DFT results

* Rb3Ni2PaO6 (C2/m): r2SCAN+U J_s 0.26 T
* TiFeRuSi (F-43m), Ru vacancy, in the growth that favours it most: r2SCAN with HSE06 band edges (remark: further charges may be stable) ΔH_f (E_F = E_VBM + E_g/2) -0.09 eV
* ordered InP0.25As0.5Sb0.25 (I-4): r2SCANh computed energy gap 0.6 eV
* Ca4FeNi2C5 (C2/m): DFT (r2SCAN) shear modulus 35.1 GPa, Young's modulus of elasticity 92.0 GPa, Poisson's ratio 0.31, crystallographic density D_x 3.43 g cm⁻³, bulk modulus (K) 79.9 GPa, universal anisotropy index A^U 2.8
* Ag2BeSnSe4 (I-42m), holes: r2SCAN+SOC (remark: The undoped crystal's own electrons and holes change the coefficient by 10 μV/K or more up to 10¹⁸ per cm³ at 300 K, up to 10¹⁹ at 600 K and up to 10²⁰ at 900 K, and the second set's often at heavier doping and lower temperature too. Those values, of which some even have their sign reversed, hang on the gap, and on giving electrons and holes the same relaxation time. r2SCAN usually makes a gap too narrow. HSE06 gives these bands a gap of 0.64 eV) maximum power factor divided by relaxation time at 300 K with a Seebeck coefficient magnitude of at least 100 μV/K 16 ×10¹⁰ W/(m K² s)
* SrLaAlSiO6 (F-43m), temperature: 300: hybrid DFT (HSE06) lattice thermal conductivity along the most conductive direction at 300 K from the Boltzmann transport equation with HSE06 12.38 W/m·K, average isotopically pure lattice thermal conductivity at 300 K (BTE, HSE06) 12.42 W/m·K, fractional four-phonon scattering rate Γ_4/Γ_tot of heat-carrying phonons at 300 K from the HSE06 Boltzmann transport equation (BTE) 6.0 %, HSE06 BTE mean free path Λ_50 at 50% thermal conductivity accumulation at 300 K 25.5 nm, κ_L along a at 300 K (HSE06, BTE) 12.38 W/m·K, κ_L along b at 300 K (BTE, HSE06) 12.38 W/m·K
* Fr2Np(AsO4)2 (I4_1/amd): r2SCAN+U size of the spin moment per neptunium atom with spin-orbit interaction included 2.57 μB, net μ_spin (SOC) 2.87 μB per formula unit
* TaIr7 (Fm-3m): DFT (r2SCAN) mean atomic volume 15 Å3/atom
* In5Ga2Sn4 (C2/m): DFT (r2SCAN) spectral width of the hyperbolic regime 0.00 eV, average interband ε₂ between 800 and 2500 nm 93
* ZnIn2SiO6 (R3): r2SCAN+D3(BJ) mean electronic dielectric constant ε_∞ 4.067, zero-frequency electronic refractive index (directional average) 2.017, optical birefringence (extraordinary minus ordinary) -0.063
* CsNaPbCl6 (P312): r2SCAN+SOC spin-orbit-induced spin splitting in the valence band 21 meV, spin splitting of the conduction band 0.00 meV
* Sc3In2Te6 (C2/m): r2SCAN+rVV10 avg. Bader vol. (Sc) 12.0 Å3, avg. Bader vol. (In) 25.0 Å3, avg. Bader vol. (Te) 41.9 Å3
* ordered SnAs0.75P0.25 (P4/mmm): DFT (r2SCAN) shear modulus 43.9 GPa, Young's modulus of elasticity 110 GPa, Poisson's ratio 0.25, crystallographic density D_x 6.53 g cm⁻³, bulk modulus (K) 73.5 GPa, universal anisotropy index A^U 0.52
* NaLiSbCl6 (P-31c): hybrid DFT (HSE06) computed energy gap 0.8 eV
* KScHBP2O9 (P-1): DFT (r2SCAN) conduction-band effective mass 30.00 m_0
* La2RuIrGe4 (Amm2): DFT (r2SCAN) V_zz(Ru) -1.05 ×10²¹ V/m², EFG asymmetry parameter η at the Ru site 0.41, absolute value of the nuclear quadrupole coupling constant of ruthenium 11.7 MHz, highest NQR transition frequency for Ru 3.40 MHz
* K2NiF4-type C2S, +0.8% uniaxial strain along [110]: WC computed energy gap 4.3 eV
* Cu2NiF6 (C2/m): r2SCAN+U enthalpy of formation -2.0 eV atom⁻¹
* Ca2LaGeN (P4/mmm): DFT (r2SCAN) mean atomic volume 23 Å3/atom
* ZrSiO4(100)/cubic GeTe(110) interface: r2SCAN+rVV10 work of separation per unit area 0.650 J m-2, minimum atom–atom distance between film and substrate 2.09 Å, interface dipole Δ 0.00470 eV
* RhIr2Pt6 (Fmmm): DFT (r2SCAN) enthalpy of formation 0.0 eV atom⁻¹
* CaYIrRh3 (R3m), +2.4% shear strain between [0001] and [1-100]: CHGNet 0.3.0 (machine-learned potential) lowest zone-centre optic mode frequency (negative when imaginary) 60.94 1/cm
* Ba2LaIrO6 (C2/m): DFT (r2SCAN) Curie transition temperature 246 K, T_MFA 314 K, paramagnetic Curie temperature θ_p 314 K, spin-wave bandwidth 113 meV
* SbSeS5 (P1): r2SCAN+rVV10 m*_e (∥ layers) 0.83 m_0, electron effective mass m_n* (density of states) 2.0 m_0, effective DOS N_c (T = 300 K) 7.3e+19 cm^-3, CB1–CB2 separation 0.34 eV, effective mass of a hole (m*_h) 3.0 m_0, in-plane hole effective mass 2.8 m_0
* Ir5Sn7 (I4mm): PBEsol+SOC Drude plasma frequency 2.4 eV, v_F,rms 0.29 ×10⁶ m/s, ħω_ln 11 meV, Allen–Dynes root-mean-square phonon frequency ω_2 14 meV, electron-phonon coupling constant λ times mean square phonon energy 98 meV², energy below which phonons contribute 50% of the EPC constant λ 12 meV
* Cs2PbZn2S4 (C2/m): DFT (PBEsol) lowest zone-centre optic mode frequency (negative when imaginary) 44.12 1/cm, mean electronic dielectric constant ε_∞ 5.829, strong-absorption onset (α = 10 μm⁻¹) 2.961 eV, R(589 nm) 23.63 %, real part of the complex refractive index at 589 nm 2.892, 589 nm extinction coefficient 0.024
* Ti3Pt4Bi2Sb2 (I-42m): DFT (r2SCAN) dE_g/dP 16.0 meV/GPa, computed slope of E_g versus the natural logarithm of volume -1.99 eV, computed rate of change of the minimum vertical gap with the natural logarithm of volume -1.47 eV, bulk modulus (K) 124 GPa
* Ag2CoGeSe4 (Pmn2_1), spins up-up-down-down: HISS maximum atom-resolved spin moment 2.460 μB
* BaAg2As2 (I4/mmm): DFT (r2SCAN) reflectance at 450 nm 38 %, reflectance at 550 nm 44 %, reflectance at 633 nm 46 %, reflectance at 650 nm 45 %
* MgZr4Ir5 (P4/mmm), Mössbauer hyperfine parameters of 193Ir: DFT (r2SCAN) ⟨δ⟩ relative to Ir metal 1.22 mm/s
* NaH3Se2O6 (sodium trihydrogen selenite) (P2_1/c), on the r2SCAN structure: G0W0 from r2SCAN computed direct band gap 7.49 eV; vs experiment: optical gap 4.95 eV (α, single crystal, 293 K, optical absorption edge)
* HfO2 (Pca21), Si on O's site, site 4a at 0.13 0.43 0.36: DD-RSH-CAM (remark: further charges may be stable) (4+/2+) transition level above the valence band 4.20 eV, (4+/2+) transition level below the conduction band 2.98 eV, (2+/0) transition level above the valence band 4.70 eV, (2+/0) transition level below the conduction band 2.49 eV, (0/2−) transition level above the valence band 5.35 eV, (0/2−) transition level below the conduction band 1.84 eV